Ru3Dy2Ge5 in Ibam / r2SCAN meta-GGA / mean ε2 over 800–2500 nm (interband only, no Drude term): 25
LaCu2As2 in P4/nmm / r2SCAN meta-GGA / mean ε2 over 800–2500 nm (interband only, no Drude term): 15
Ga3RhCo2Zr3 in P-62m / r2SCAN meta-GGA / mean ε2 over 800–2500 nm (interband only, no Drude term): 21
MnGe in P6/mmm / r2SCAN meta-GGA / mean ε2 over 800–2500 nm (interband only, no Drude term): 19
Bi4SnIn2Ba2 in C2/m / r2SCAN+rVV10 / mean ε2 over 800–2500 nm (interband only, no Drude term): 21
BiNbHf in C2/m / r2SCAN meta-GGA / mean ε2 over 800–2500 nm (interband only, no Drude term): 22
Sr2Ir3As4 in Fmmm / r2SCAN meta-GGA / mean ε2 over 800–2500 nm (interband only, no Drude term): 6.2
PtPdLa4I2 in P2/m / r2SCAN+rVV10 / mean ε2 over 800–2500 nm (interband only, no Drude term): 21
Al8Ga2Pd3 in Cmmm / r2SCAN meta-GGA / mean ε2 over 800–2500 nm (interband only, no Drude term): 43
Y2W2Ge2C in C2/m / r2SCAN meta-GGA / mean ε2 over 800–2500 nm (interband only, no Drude term): 25
RuW2B2 in Immm / r2SCAN meta-GGA / mean ε2 over 800–2500 nm (interband only, no Drude term): 47
Ga2PdCaGe in Imm2 / r2SCAN meta-GGA / mean ε2 over 800–2500 nm (interband only, no Drude term): 19
In2Zn2YLa in P-3m1 / r2SCAN meta-GGA / mean ε2 over 800–2500 nm (interband only, no Drude term): 27
Y3SiS2 in P-3m1 / r2SCAN meta-GGA / mean ε2 over 800–2500 nm (interband only, no Drude term): 8.5
BiY4Se3 in Cmmm / r2SCAN+rVV10 / mean ε2 over 800–2500 nm (interband only, no Drude term): 20
In2CdIrRb in P4/mmm / r2SCAN meta-GGA / mean ε2 over 800–2500 nm (interband only, no Drude term): 0.84
VTa2Ti2B6 in Cmmm / r2SCAN meta-GGA / mean ε2 over 800–2500 nm (interband only, no Drude term): 39
IrThSi3 in I4mm / r2SCAN meta-GGA / mean ε2 over 800–2500 nm (interband only, no Drude term): 24
Ba2PdCuSb2 in P-6m2 / r2SCAN+rVV10 / mean ε2 over 800–2500 nm (interband only, no Drude term): 9.2
GaHf2 in I4/mcm / r2SCAN meta-GGA / mean ε2 over 800–2500 nm (interband only, no Drude term): 25
K in Cmcm / r2SCAN meta-GGA / mean ε2 over 800–2500 nm (interband only, no Drude term): 0.01
Zr2Pd9Zn in P4/mmm / r2SCAN meta-GGA / mean ε2 over 800–2500 nm (interband only, no Drude term): 17
Tc3Pt in P63/mmc / r2SCAN meta-GGA / mean ε2 over 800–2500 nm (interband only, no Drude term): 48
Rh3HfSc2 in P4/mmm / r2SCAN meta-GGA / mean ε2 over 800–2500 nm (interband only, no Drude term): 23